Computed values

* hexagonal PbPt: DFT (r2SCAN) N(E_F) with SOC 0.49 per eV per atom